As3TeSe2 (space group P-3m1) was studied in r²SCAN+D4, where its shear elastic modulus equals 23 GPa and its E equals 58 GPa.
Within DFT (r2SCAN), In2LaRh3 (space group P6/mmm, no. 191) is found to have a shear elastic modulus of 54.2 GPa, an E of 142 GPa, a Poisson's ratio (μ) of 0.31, a theoretical density of 9.05 g/cm3, an inverse volume compressibility of 124 GPa and a universal elastic anisotropy (AU) of 0.04.
Mg5Te4Se (space group P3m1) was studied in r²SCAN+rVV10, where its shear elastic modulus equals 13 GPa and its E equals 36 GPa.
Within DFT (r2SCAN), rock-salt ZnO (space group Fm-3m) is found to have a shear elastic modulus of 75 GPa and an E of 198 GPa. Measurements on ZnO (wurtzite, P63mc) find a shear modulus of 43 GPa (single crystal, average computed from measured stiffnesses) and a Young's modulus of 124 GPa (Voigt average from measured single-crystal stiffnesses).